DFT results

Q: What does r2SCAN meta-GGA give for the terbium magnesium sulfide Tb₂MgS₄ (space group Fd3̄m)?
A: The unit cell volume is 1395 Å³ and the number of atoms in the cell is 56.

Task: estimate the TPSS result for Pb6S3Se2Te (space group P4/mmm).
Answer: unit cell volume 349.2 Å³, number of formula units Z 1 and volume per atom 29.10 Å³

Q: What does SevenNet-l3i5 (machine-learned potential) give for the tantalum tungsten vanadium oxide Ta₂WVO₈ (space group P2/m) (remark: doubtful: it relaxed to a cell whose proportions differ from the given one's by over 8%)?
A: The unit cell volume (12 atoms) is 145.7 Å³ and the volume per atom is 12.14 Å³.

Q: What does r2SCAN+rVV10 give for TiHf₄Se₈Te₂ (space group P3m1)?
A: The unit cell volume is 384.9 Å³ and the number of formula units Z is 1.

Task: estimate the r2SCAN meta-GGA result for the Y-Mn-Fe compound YMn₈Fe₄ (space group Cm).
Answer: unit cell volume (26 atoms) 371.5 Å³

Task: estimate the MACE-MPA-0 (machine-learned potential) result for the strontium zirconium ruthenium oxide Sr₂ZrRuO₆ (space group P4/mcc).
Answer: unit cell volume 271.4 Å³, number of atoms in the cell 20 and volume per atom 13.57 Å³

Q: What does AM05 give for the Cu-Al compound CuAl₃ (space group Pm3̄m)?
A: The unit cell volume is 58.88 Å³, the number of atoms in the cell is 4 and the volume per atom is 14.72 Å³.

Task: estimate the PET-OMat-S (machine-learned potential) result for rock-salt SnP (space group Fm-3m).
Answer: unit cell volume 175.4 Å³ and number of formula units Z 4

Q: What does r2SCAN meta-GGA give for the Sr-La-Ga compound SrLaGa₈ (space group C2/m)?
A: The unit cell volume is 413.1 Å³ and the number of formula units Z is 2.

Q: What does r2SCAN meta-GGA give for the strontium titanium niobium oxide Sr₄TiNb₃O₁₂ (space group P4/mmm)?
A: The unit cell volume is 257.6 Å³, the number of atoms in the cell is 20 and the volume per atom is 12.88 Å³.

Q: What does DFT (PBE) give for ordered KNaSi₀.₂₅Ge₀.₇₅As₂ (space group C2)?
A: The unit cell volume is 1157 Å³, the number of atoms in the cell is 40 and the volume per atom is 28.93 Å³.

Q: What does r2SCAN meta-GGA give for NbLaAsO (space group P4/nmm)?
A: The unit cell volume (Z = 2) is 157.1 Å³.

Q: What does DFT (PBEsol) give for Ca₂AsH (space group P4/mmm)?
A: The unit cell volume is 85.19 Å³ and the number of atoms in the cell is 4.

Q: What does DFT (PBEsol) give for SnZn₂SSe₂ (space group Imm2)?
A: The unit cell volume is 241.1 Å³ and the number of atoms in the cell is 12.

Q: What does HSE12 give for FePd2Pt (space group P4/mmm)?
A: The unit cell volume is 58.11 Å³ and the number of formula units Z is 1.

Task: estimate the r2SCAN+U result for the cesium manganese bromide CsMnBr₃ (space group P6₃/mmc).
Answer: unit cell volume (10 atoms) 337.2 Å³

Task: estimate the DFT (PBEsol) result for GaBNSb (space group R3m).
Answer: unit cell volume (hexagonal axes, 12 atoms) 180.4 Å³

Q: What does DFT (PBEsol) give for the Ta-Ti-Mo compound TaTiMo (space group I4mm)?
A: The unit cell volume (6 atoms) is 97.74 Å³.

Task: estimate the HSE06 hybrid DFT result for the barium strontium gallium germanide BaSrGaGe (space group Amm2).
Answer: unit cell volume (Z = 2) 262.0 Å³

Task: estimate the DFT (PBE) result for the yttrium aluminum nitride YAl₂N₃ (space group Immm).
Answer: unit cell volume 129.5 Å³, number of formula units Z 2 and volume per atom 10.79 Å³

Q: What does r2SCAN meta-GGA give for ScB₃O₆ (space group C2)?
A: The unit cell volume (Z = 2) is 229.6 Å³.

Q: What does PET-OMat-S (machine-learned potential) give for ScTiN (space group P-6m2)?
A: The unit cell volume (6 atoms) is 84.65 Å³.

Q: What does mBEEF give for Sc3AlN4 (space group I4/mmm)?
A: The unit cell volume is 173.0 Å³ and the number of atoms in the cell is 16.

Q: What does MACE-MPA-0 (machine-learned potential) give for the Ti-Ag-Au-Ga compound Ti₄Ag₃AuGa₈ (space group I4/mmm)?
A: The unit cell volume (32 atoms) is 516.9 Å³.